Bi2OSe2 (space group No. 129) was studied in r2SCAN+rVV10, where its vibrational Helmholtz energy A_vib at 50 K equals 26 meV atom⁻¹, its vibrational Helmholtz energy A_vib at 100 K equals 19 meV atom⁻¹, its vibrational Helmholtz energy A_vib at 200 K equals -7 meV atom⁻¹, its vibrational Helmholtz energy A_vib at 298 K equals -44 meV atom⁻¹, its vibrational Helmholtz energy A_vib at 600 K equals -201 meV atom⁻¹ and its vibrational Helmholtz energy A_vib at 1000 K equals -468 meV atom⁻¹.

GeSe2 (space group No. 43) was studied in r2SCAN+rVV10, where its vibrational Helmholtz energy A_vib at 50 K equals 28 meV atom⁻¹, its vibrational Helmholtz energy A_vib at 100 K equals 22 meV atom⁻¹, its vibrational Helmholtz energy A_vib at 200 K equals -2 meV atom⁻¹, its vibrational Helmholtz energy A_vib at 298 K equals -37 meV atom⁻¹, its vibrational Helmholtz energy A_vib at 600 K equals -188 meV atom⁻¹ and its vibrational Helmholtz energy A_vib at 1000 K equals -446 meV atom⁻¹.

Within DFT (r2SCAN), alpha-PbO2-type MgF2 is found to have a vibrational Helmholtz energy A_vib at 50 K of 61 meV atom⁻¹, a vibrational Helmholtz energy A_vib at 100 K of 60 meV atom⁻¹, a vibrational Helmholtz energy A_vib at 200 K of 52 meV atom⁻¹, a vibrational Helmholtz energy A_vib at 298 K of 37 meV atom⁻¹, a vibrational Helmholtz energy A_vib at 600 K of -47 meV atom⁻¹ and a vibrational Helmholtz energy A_vib at 1000 K of -215 meV atom⁻¹.

Within r2SCAN+rVV10, CsC3N3Se3 (space group C2/c) is found to have a vibrational Helmholtz energy A_vib at 50 K of 74 meV atom⁻¹, a vibrational Helmholtz energy A_vib at 100 K of 68 meV atom⁻¹, a vibrational Helmholtz energy A_vib at 200 K of 46 meV atom⁻¹, a vibrational Helmholtz energy A_vib at 298 K of 15 meV atom⁻¹, a vibrational Helmholtz energy A_vib at 600 K of -115 meV atom⁻¹ and a vibrational Helmholtz energy A_vib at 1000 K of -342 meV atom⁻¹.

Within DFT (r2SCAN), Ni2HfSb (space group P63/mmc) is found to have a vibrational Helmholtz energy A_vib at 50 K of 27 meV atom⁻¹, a vibrational Helmholtz energy A_vib at 100 K of 23 meV atom⁻¹, a vibrational Helmholtz energy A_vib at 200 K of 2 meV atom⁻¹, a vibrational Helmholtz energy A_vib at 298 K of -30 meV atom⁻¹, a vibrational Helmholtz energy A_vib at 600 K of -171 meV atom⁻¹ and a vibrational Helmholtz energy A_vib at 1000 K of -418 meV atom⁻¹.

Within DFT (r2SCAN), CrLa2O2Se2 (space group No. 2) is found to have a vibrational Helmholtz energy A_vib at 50 K of 38 meV atom⁻¹, a vibrational Helmholtz energy A_vib at 100 K of 34 meV atom⁻¹, a vibrational Helmholtz energy A_vib at 200 K of 16 meV atom⁻¹, a vibrational Helmholtz energy A_vib at 298 K of -13 meV atom⁻¹, a vibrational Helmholtz energy A_vib at 600 K of -141 meV atom⁻¹ and a vibrational Helmholtz energy A_vib at 1000 K of -369 meV atom⁻¹.

Within r2SCAN+rVV10, CrTi2S6 (space group C2/m) is found to have a vibrational Helmholtz energy A_vib at 50 K of 44 meV atom⁻¹, a vibrational Helmholtz energy A_vib at 100 K of 42 meV atom⁻¹, a vibrational Helmholtz energy A_vib at 200 K of 30 meV atom⁻¹, a vibrational Helmholtz energy A_vib at 298 K of 8 meV atom⁻¹, a vibrational Helmholtz energy A_vib at 600 K of -99 meV atom⁻¹ and a vibrational Helmholtz energy A_vib at 1000 K of -299 meV atom⁻¹.

Ba2H3Br (space group No. 164) was studied in DFT (r2SCAN), where its vibrational Helmholtz energy A_vib at 50 K equals 76 meV atom⁻¹, its vibrational Helmholtz energy A_vib at 100 K equals 71 meV atom⁻¹, its vibrational Helmholtz energy A_vib at 200 K equals 54 meV atom⁻¹, its vibrational Helmholtz energy A_vib at 298 K equals 30 meV atom⁻¹, its vibrational Helmholtz energy A_vib at 600 K equals -76 meV atom⁻¹ and its vibrational Helmholtz energy A_vib at 1000 K equals -270 meV atom⁻¹.

Within DFT (r2SCAN), Ba2CaB2O6 (space group No. 166) is found to have a vibrational Helmholtz energy A_vib at 50 K of 82 meV atom⁻¹, a vibrational Helmholtz energy A_vib at 100 K of 80 meV atom⁻¹, a vibrational Helmholtz energy A_vib at 200 K of 68 meV atom⁻¹, a vibrational Helmholtz energy A_vib at 298 K of 49 meV atom⁻¹, a vibrational Helmholtz energy A_vib at 600 K of -41 meV atom⁻¹ and a vibrational Helmholtz energy A_vib at 1000 K of -213 meV atom⁻¹.

Within DFT (r2SCAN), Ac3O4I (space group No. 123) is found to have a vibrational Helmholtz energy A_vib at 50 K of 40 meV atom⁻¹, a vibrational Helmholtz energy A_vib at 100 K of 36 meV atom⁻¹, a vibrational Helmholtz energy A_vib at 200 K of 17 meV atom⁻¹, a vibrational Helmholtz energy A_vib at 298 K of -12 meV atom⁻¹, a vibrational Helmholtz energy A_vib at 600 K of -140 meV atom⁻¹ and a vibrational Helmholtz energy A_vib at 1000 K of -369 meV atom⁻¹.

B1 AgCl was studied in DFT (r2SCAN), where its vibrational Helmholtz energy A_vib at 50 K equals 16 meV atom⁻¹, its vibrational Helmholtz energy A_vib at 100 K equals 7 meV atom⁻¹, its vibrational Helmholtz energy A_vib at 200 K equals -25 meV atom⁻¹, its vibrational Helmholtz energy A_vib at 298 K equals -69 meV atom⁻¹, its vibrational Helmholtz energy A_vib at 600 K equals -249 meV atom⁻¹ and its vibrational Helmholtz energy A_vib at 1000 K equals -547 meV atom⁻¹.

Within DFT (r2SCAN), Cs2NaCoC6N6 (space group No. 14) is found to have a vibrational Helmholtz energy A_vib at 50 K of 92 meV atom⁻¹, a vibrational Helmholtz energy A_vib at 100 K of 88 meV atom⁻¹, a vibrational Helmholtz energy A_vib at 200 K of 72 meV atom⁻¹, a vibrational Helmholtz energy A_vib at 298 K of 49 meV atom⁻¹, a vibrational Helmholtz energy A_vib at 600 K of -59 meV atom⁻¹ and a vibrational Helmholtz energy A_vib at 1000 K of -252 meV atom⁻¹.

Within DFT (r2SCAN), RbHgF5 (space group C2/m) is found to have a vibrational Helmholtz energy A_vib at 50 K of 38 meV atom⁻¹, a vibrational Helmholtz energy A_vib at 100 K of 32 meV atom⁻¹, a vibrational Helmholtz energy A_vib at 200 K of 11 meV atom⁻¹, a vibrational Helmholtz energy A_vib at 298 K of -21 meV atom⁻¹, a vibrational Helmholtz energy A_vib at 600 K of -158 meV atom⁻¹ and a vibrational Helmholtz energy A_vib at 1000 K of -398 meV atom⁻¹.

Within r2SCAN+U, MnNaCs2F6 (space group No. 12) is found to have a vibrational Helmholtz energy A_vib at 50 K of 39 meV atom⁻¹, a vibrational Helmholtz energy A_vib at 100 K of 35 meV atom⁻¹, a vibrational Helmholtz energy A_vib at 200 K of 17 meV atom⁻¹, a vibrational Helmholtz energy A_vib at 298 K of -11 meV atom⁻¹, a vibrational Helmholtz energy A_vib at 600 K of -139 meV atom⁻¹ and a vibrational Helmholtz energy A_vib at 1000 K of -366 meV atom⁻¹.

CuSr (space group No. 194) was studied in r2SCAN+rVV10, where its vibrational Helmholtz energy A_vib at 50 K equals 19 meV atom⁻¹, its vibrational Helmholtz energy A_vib at 100 K equals 13 meV atom⁻¹, its vibrational Helmholtz energy A_vib at 200 K equals -15 meV atom⁻¹, its vibrational Helmholtz energy A_vib at 298 K equals -54 meV atom⁻¹, its vibrational Helmholtz energy A_vib at 600 K equals -218 meV atom⁻¹ and its vibrational Helmholtz energy A_vib at 1000 K equals -496 meV atom⁻¹.

Within DFT (r2SCAN), Ba2NF (space group No. 166) is found to have a vibrational Helmholtz energy A_vib at 50 K of 25 meV atom⁻¹, a vibrational Helmholtz energy A_vib at 100 K of 19 meV atom⁻¹, a vibrational Helmholtz energy A_vib at 200 K of -5 meV atom⁻¹, a vibrational Helmholtz energy A_vib at 298 K of -41 meV atom⁻¹, a vibrational Helmholtz energy A_vib at 600 K of -194 meV atom⁻¹ and a vibrational Helmholtz energy A_vib at 1000 K of -456 meV atom⁻¹.